bismuth scandium oxide Bi₃ScO₆ (R3̄, rhombohedral) | r2SCAN with HSE06 band edges | n-type doping limit below the CBM: 1.37 eV
Ag₁₀Si₃S₁₁ (P1̄, triclinic) | r2SCAN with HSE06 band edges | n-type doping limit below the CBM: 0.92 eV